First-principles data

orthorhombic Sc7Te (Cmcm, No. 63); SG4; DOS within ~0.4 eV of EF: 1.343 states/eV per atom
tetragonal Ti3Pd5 (P4/mmm, No. 123), Pb-on-Ti substitution (next to 10 Pd and 4 Ti), 1 in 12; r2SCAN; DOS within ~0.4 eV of EF: 0.732 states/eV per atom
YPdGe2 (C2/m), Pt substituting for Pd, 1 in 8; HSE06 (remark: doubtful: the cells may differ in a second way, such as a distortion that only some of them made, so their differences needn't come from the stated change); DOS within ~0.4 eV of EF: 0.255 states/eV per atom
Nb2GaC MAX phase (P63/mmc); vdW-DF-cx; DOS within ~0.4 eV of EF: 0.411 states/eV per atom
monoclinic HfZn3AlGa2 (C2/c, No. 15); PBEsol; DOS within ~0.4 eV of EF: 0.286 states/eV per atom; energy relative to the C2/m ordering with 67% unlike pairs: 1.255 meV/atom
orthorhombic Ir2Ni (Pnma, No. 62), neutral Ir vacancy (site 1 of 2), 24-atom cell; rev-vdW-DF2; DOS within ~0.4 eV of EF: 1.343 states/eV per atom
Hf2SnSb3 (P-4m2); AM05; DOS within ~0.4 eV of EF: 0.351 states/eV per atom
tetragonal Y2CuAl7 (P4mm, No. 99), neutral Al vacancy (site 2 of 5), 30-atom cell; optPBE-vdW; DOS within ~0.4 eV of EF: 0.331 states/eV per atom
tetragonal Pt2AgS4 (I41/amd, No. 141), Cl-on-S substitution, 1 in 16; PBEsol; DOS within ~0.4 eV of EF: 0.323 states/eV per atom
tetragonal ordered CaPbAs0.5P0.5 (P4mm, No. 99); HSE06; DOS within ~0.4 eV of EF: 0.196 states/eV per atom; arithmetic mean of the Voigt and Reuss shear moduli: 22.75 GPa; polycrystalline Young's modulus (Hill): 57.91 GPa; elastic stiffness coefficient c11: 74.03 GPa; elastic stiffness coefficient c12: 47.64 GPa; elastic stiffness coefficient c13: 19.00 GPa
tetragonal Nb2WSi2 (P4/mbm, No. 127); r2SCAN; DOS within ~0.4 eV of EF: 0.541 states/eV per atom; arithmetic mean of the Voigt and Reuss shear moduli: 134.5 GPa; polycrystalline Young's modulus (Hill): 336.6 GPa; elastic stiffness coefficient c11: 416.7 GPa; elastic stiffness coefficient c12: 150.3 GPa; elastic stiffness coefficient c13: 151.5 GPa
Y2ScRh3Ni3In3 (Imm2), -0.5% biaxial strain in the (010) plane; PBEsol; DOS within ~0.4 eV of EF: 0.653 states/eV per atom; energy relative to the unstrained structure: 0.522 meV/atom; mean in-plane normal stress in the tension-positive convention: -1.027 GPa
rhombohedral CoPdMn2 (R-3m, No. 166); HSE06; DOS within ~0.4 eV of EF: 0.389 states/eV per atom; spin polarization near EF: -38.43 %; highest spin moment of any atom: 4.214 μB
LaNiRuGe2 (F222); r2SCAN; DOS within ~0.4 eV of EF: 0.595 states/eV per atom; arithmetic mean of the Voigt and Reuss shear moduli: 65.92 GPa; polycrystalline Young's modulus (Hill): 166.6 GPa; Hill-averaged Poisson ratio: 0.263; longitudinal wave speed cL in a polycrystal: 5.018 km s⁻¹; speed of sound (shear waves, polycrystal): 2.844 km s⁻¹
KBaMo6Se6 (P-6); optPBE-vdW; DOS within ~0.4 eV of EF: 0.329 states/eV per atom
trigonal K2BaTa3O9 (P-3m1, No. 164), Nb-on-Ta substitution (site 2 of 2), 1 in 6; HSE06; DOS within ~0.4 eV of EF: 0.128 states/eV per atom